Compound, Symmetry, Method, Result
LiTl₂GeCl₅, #36, r²SCAN+rVV10, energy above the convex hull 41 meV/atom; cohesion energy 3.20 eV/atom; crystallographic density Dx 4.69 g/cm3; formation enthalpy with spin-orbit coupling -1.272 eV/atom
CoPtCu₂, #99, DFT (PBEsol), E_f 0.00 eV/atom